Computed values

r²SCAN predicts that a-Ni52W36N12 (remark: a learned potential made the glass) has a S_vib(300 K) of 3.68 k_B per atom and an E_ZPE of 40.0 meV per atom.

r2SCAN+rVV10 gives a-Si0.52La0.29Zr0.19O1.026N0.553 (remark: a learned potential made the glass) a S_vib(300 K) of 2.08 k_B per atom and an E_ZPE of 84.7 meV per atom.

r2SCAN+rVV10 gives amorphous 25Al2O3-50SiO2-25CaO (mol%) (remark: a learned potential made the glass) a S_vib(300 K) of 1.83 k_B per atom and an E_ZPE of 92.1 meV per atom.

r2SCAN+rVV10 predicts that amorphous Si oxynitride with 37% N (remark: a learned potential made the glass) has a S_vib(300 K) of 1.44 k_B per atom and an E_ZPE of 107 meV per atom.

r2SCAN+rVV10 gives a-Ge44In11Se26Te19 (remark: a learned potential made the glass) a S_vib(300 K) of 5.10 k_B per atom and an E_ZPE of 23.8 meV per atom.

r2SCAN+rVV10 gives amorphous 57.1HfO2-24.2La2O3-18.6ZrO2 (mol%) (remark: a learned potential made the glass) a S_vib(300 K) of 2.69 k_B per atom and an E_ZPE of 60.6 meV per atom.

r2SCAN+rVV10 gives a-Sb29Ge8Se53Te10 (remark: a learned potential made the glass) a S_vib(300 K) of 5.36 k_B per atom and an E_ZPE of 22.6 meV per atom.

r²SCAN gives Ni70W30 amorphous alloy (remark: a learned potential made the glass; some cells are partly ordered) a S_vib(300 K) of 3.85 k_B per atom and an E_ZPE of 34.1 meV per atom.

r2SCAN+rVV10 predicts that amorphous Hf60Al20Zr14Si6 oxide (remark: a learned potential made the glass) has a S_vib(300 K) of 2.21 k_B per atom and an E_ZPE of 74.0 meV per atom.

r2SCAN+rVV10 gives amorphous Zr69Nb21Ge5Te5 oxide (remark: a learned potential made the glass) a S_vib(300 K) of 2.25 k_B per atom and an E_ZPE of 69.8 meV per atom.

r2SCAN+rVV10 gives a-Ge20Se80 (remark: a learned potential made the glass) a S_vib(300 K) of 5.00 k_B per atom and an E_ZPE of 27.3 meV per atom.

r2SCAN+rVV10 gives amorphous Ta53Nb47 oxide (remark: a learned potential made the glass; the cells have voids) a S_vib(300 K) of 2.42 k_B per atom and an E_ZPE of 71.7 meV per atom.

r2SCAN+rVV10 predicts that a-Si53N30H17 (2.178 g/cc) (remark: a learned potential made the glass) has a S_vib(300 K) of 1.56 k_B per atom and an E_ZPE of 114 meV per atom.

r2SCAN+rVV10 predicts that amorphous 81TiO2-19La2O3 (mol%) (remark: a learned potential made the glass) has a S_vib(300 K) of 2.36 k_B per atom and an E_ZPE of 68.3 meV per atom.

r2SCAN+rVV10 gives a-Si0.87Sr0.13O0.462N0.939 (remark: a learned potential made the glass) a S_vib(300 K) of 1.55 k_B per atom and an E_ZPE of 103 meV per atom.

r2SCAN+rVV10 gives a-As26Ge21Te43Se10 (remark: a learned potential made the glass) a S_vib(300 K) of 5.28 k_B per atom and an E_ZPE of 23.3 meV per atom.